First-principles data

formula & space group & case & theory & remark & result \\
\hline
NiSbTe & P3m1 & - & rVV10 & - & computed energy gap 0.00 eV \\
Mg$_3$HgZn$_4$Se$_8$ & P3m1 & - & DFT-r2SCAN & - & softest optical mode frequency at q = 0 (negative if unstable) 18.02 1/cm; lattice thermal conductivity perpendicular to the c axis at 300 K 4.512 W/mK \\
CdO & R3m & evaluated at temperature T = 300 K & DFT-r2SCAN & - & lattice thermal conductivity κ$_L$ 11 W/mK; κ$_L$ (isotopically pure) 12 W/mK; lattice thermal conductivity at a crystallite size of 100 nm 7.8 W/mK; phonon thermal diffusivity D$_{ph}$ 5.2 mm²/s; volumetric heat capacity at constant volume 2.17 MJ/(m³ K); heat-capacity-weighted anharmonic linewidth-to-frequency ratio in percent 1.2 \\
alpha-V$_3$S & - & S and V on each other's sites, charge: 0 & DFT-r2SCAN & - & antisite pair formation energy (nearby sites) 2.86 eV \\
Na$_3$NdAc$_2$Se$_6$ & C2/m & - & r²SCAN+rVV10 & - & Nd–Se nearest-neighbor distance 2.98 Å; Na–Se nearest-neighbor distance 3.02 Å; Ac–Se nearest-neighbor distance 3.08 Å \\
PbCdOF2 & Cmcm & - & r²SCAN+rVV10 & - & average QTAIM charge of Pb 1.45 e; average QTAIM charge of Cd 1.37 e; average QTAIM charge of O -1.21 e; average QTAIM charge of F -0.80 e \\
PrRu2Ge2 & I4/mmm & - & DFT-r2SCAN & - & bulk elastic modulus 132 GPa \\
Sm2Rh3Ge5 & Ibam & - & DFT-r2SCAN & - & Fermi-level density of states 0.43 per eV per atom \\
Sn$_5$Ge$_2$Si$_3$ & Imm2 & - & MACE-MPA-0 (machine-learned potential) & - & Θ$_D$ (elastic) 210.4 K \\
CuP10 & P-1 & - & r²SCAN+SOC & The undoped crystal's own electrons and holes change the coefficient by 10 μV/K or more up to 10¹⁸ per cm³ at 900 K, and the second set's often at heavier doping and lower temperature too. Those values hang on the gap, and on giving electrons and holes the same relaxation time. r2SCAN usually makes a gap too narrow. HSE06 gives these bands a gap of 1.67 eV & Seebeck coefficient α at 600 K without doping -341 uV/K; Seebeck coefficient α at 900 K without doping -199 uV/K \\
NbAu$_2$(10$\bar{1}$0) (P6/mmm) on top of LaOS(110) (Cmce) & - & - & r²SCAN+rVV10 & - & shortest distance across the interface 1.91 Å; dipole-induced potential shift at the interface 1.82 eV \\
La$_2$I$_3$Cl$_3$ & P$\bar{6}$ & - & r²SCAN+rVV10 & - & occupied Cl 3p band center relative to the valence band maximum -2.51 eV \\